First-principles data

MACE-MPA-0 (machine-learned potential) run on alpha-ZrSi [Pnma] finished: conventional cell volume = 140.8 Å³, number of atoms in the cell = 8, volume per atom = 17.60 Å³
r2SCAN+D4 run on monoclinic Bi2ZnTe4 [C2] finished: volume of the unit cell (Z = 2) = 473.8 Å³
PET-OMat-S (machine-learned potential) run on MgNiS2 [Fd-3m] finished: cell volume V = 1021 Å³, number of formula units Z = 16
r2SCAN run on cubic Ta3Co8Be3 [Fm-3m] finished: cell volume = 1276 Å³, number of formula units Z = 8
PET-MAD-S 1.6 (machine-learned potential) run on cubic Rb2PbZnF6 [Fm-3m] finished: cell volume (40 atoms) = 695.1 Å³
r2SCAN run on cubic Ba2Pt [Pa-3] finished: unit-cell volume = 478.1 Å³, number of formula units Z = 4
PBEsol run on rhombohedral Rb3TaSeTe3 [R3m] finished: unit cell volume (hexagonal axes, 24 atoms) = 961.4 Å³, volume per atom = 40.06 Å³
PET-MAD-S 1.6+D3(BJ) (machine-learned potential) run on monoclinic Al3InGaAs5 [Pm] finished: volume of the conventional unit cell = 471.2 Å³, number of formula units Z = 2
PBE run on half-Heusler yttrium palladium bismuthide finished: unit-cell volume (12 atoms) = 304.8 Å³
r2SCAN+SOC run on BeCdGe2Sb4 [I-4] finished: cell volume V = 454.2 Å³, number of atoms in the cell = 16
SOGGA run on Lu2S2Te [P-3m1] finished: volume of the conventional unit cell (Z = 1) = 120.4 Å³
PBEsol run on Ca2WS5 [C2] finished: unit-cell volume = 407.9 Å³, number of formula units Z = 2
PET-OMat-S (machine-learned potential) run on monoclinic Ni7In3 [C2/m] finished: cell volume V = 270.4 Å³, number of formula units Z = 2
r2SCAN run on BaGa3 [P63/mmc] finished: unit cell volume (8 atoms) = 209.0 Å³, volume per atom = 26.12 Å³
HSE06 run on tetragonal TaNb3W2Mo2 [I4mm] finished: volume of the conventional unit cell = 264.7 Å³, number of formula units Z = 2
PBEsol run on Hf4BO3 [Pm-3m] finished: unit cell volume (8 atoms) = 94.87 Å³